First-principles data

At the r2SCAN level, Pd2KF5 in Pnma shows a bandgap pressure coefficient α_P of 12.1 meV/GPa, a calculated bandgap volume deformation potential α_V of -0.40 eV, a calculated direct-gap volume deformation potential a_V of -0.28 eV, a slope of ln(magnetic moment) vs. ln(volume) of 0.00 and a bulk modulus B of 33.5 GPa. At the r2SCAN+rVV10 with HSE06 band edges level, La vacancy in La3SbS6 in Cmc21 (site 8b at 0.19 0.4 0.08, in the growth that favours it most) shows a formation energy with the Fermi level at midgap of 1.66 eV. At the r2SCAN level, AlAu2Sr in Pnma shows an enthalpy of formation of -0.8 eV atom⁻¹. According to r2SCAN, RhAcO3 in Pnma has a calculated density of 9.56 g cm⁻³, a signed distance to the hull of all other phases (positive above) of -82 meV/atom and an atomization energy per atom of 5.85 eV atom⁻¹. According to r2SCAN+U+rVV10, FeMgBr4 in C2/m has a magnetization M of 0.7 Bohr magnetons per atom. At the r2SCAN+U and HSE06 level, RhNiF4 in P-1 shows a centre of the most intense infrared absorption band of 399 1/cm, an integrated intensity of the strongest infrared absorption band of 408 km/mol, a total infrared intensity of 1605 km/mol and a largest ω_LO among the polar modes of 657 1/cm. At the HSE06 level, Zn-site Cr (Cr_Zn) in Zn2Si2AsP3 in C2 shows a (+/0) defect level above the top of the valence band of 0.26 eV, a (+/0) defect level below the bottom of the conduction band of 1.64 eV, a (0/−) defect level above the top of the valence band of 1.39 eV and a (0/−) defect level below the bottom of the conduction band of 0.51 eV. At the r2SCAN level, MgAu6Ga in P4/mmm shows a reflectance dip wavelength of 460 nm and a reflectance at the dip of 53 %. According to SCAN+rVV10, MgRbCsH4 in Cmcm has an enthalpy of formation of -0.4 eV atom⁻¹. According to r2SCAN, Nb3Sc2Si4 (010) in Pnma (outermost layer Si, subsurface Sc) has a surface energy of 1.9 J m-2. According to PBEsol, BaGe7P12 in R-3 (remark: doubtful) has an average ε_∞ of 14.21 and a directionally averaged long-wavelength refractive index of 3.769. According to r2SCAN, Ni4SrBaSi2 in P-6m2 has an electronic density of states at the Fermi level N(E_F) of 0.62 per eV per atom. According to PBEsol, Ba3S2Se in P-3m1 has a C13 of 32.92 GPa, a C33 of 67.27 GPa, a C44 of 33.86 GPa, a Poisson's ratio from the Hill-averaged bulk and shear moduli of 0.264, an isotropic aggregate V_P of 4.069 km/s and a polycrystalline transverse sound velocity of 2.304 km/s. At the HSE03+SOC level, SnAg in P4/nmm shows a density of states within about 0.2 eV of the Fermi energy of 0.343 states/eV per atom. According to HSE06+SOC, In0.75Al0.1875Ga0.0625P/Zn0.3125Cd0.6875S on GaAs(110) has a band offset VBM(first layer) − VBM(second layer) of 0.986 eV, a calculated E_g(first layer) of 1.89 eV and a calculated E_g(second layer) of 2.36 eV. At the strained cells' levels (r2SCAN, without spin-orbit coupling) level, TlCu3S2 in P21/c shows a hole deformation potential Ξ_h of 1.4 eV.